Simulation summary

Within HSE06 + spin-orbit coupling, positive charge carriers (holes) in B4 MgSe is found to have a maximum power factor per unit relaxation time (PF/τ) at 300 K of 7.5 ×10¹⁰ W/(m K² s), a maximum power factor per unit relaxation time (PF/τ) at 600 K of 22 ×10¹⁰ W/(m K² s) and a maximum power factor per unit relaxation time (PF/τ) at 900 K of 42 ×10¹⁰ W/(m K² s).

Positive charge carriers (holes) in barium tungsten oxide (BaWO4) (P21/c) was studied in r2SCAN + spin-orbit coupling (remark: The holes are so heavy that they may hop rather than move in bands, which the calculation assumes), where its maximum power factor per unit relaxation time (PF/τ) at 300 K equals 3.3 ×10¹⁰ W/(m K² s).

Free carriers (electrons) in strontium indium rhodium oxide (Sr3InRhO6) (R-3c) was studied in HSE06 + spin-orbit coupling, where its maximum power factor per unit relaxation time (PF/τ) at 300 K equals 2.7 ×10¹⁰ W/(m K² s), its maximum power factor per unit relaxation time (PF/τ) at 600 K equals 7.2 ×10¹⁰ W/(m K² s) and its maximum power factor per unit relaxation time (PF/τ) at 900 K equals 13 ×10¹⁰ W/(m K² s).

Within HSE06 + spin-orbit coupling, free carriers (electrons) in Cu3O4P (I-42m) is found to have a maximum power factor per unit relaxation time (PF/τ) at 300 K of 2.7 ×10¹⁰ W/(m K² s), a maximum power factor per unit relaxation time (PF/τ) at 600 K of 7.7 ×10¹⁰ W/(m K² s) and a maximum power factor per unit relaxation time (PF/τ) at 900 K of 14 ×10¹⁰ W/(m K² s).